OFR2 gives vacancy-ordered double perovskite K$_{2}$RuBr$_{6}$ a cell volume V of 1042 Å³, a number of formula units Z of 4 and a volume per atom of 28.93 Å³.